Computed values

Fm-3m Pt(100) on Pm-3m TbZn(100), fit 2; r2SCAN+rVV10; work of separation per unit area 5.16 J/m2; minimum interfacial distance 2.54 Å; Φ(Pt) − Φ(TbZn) 2.66 eV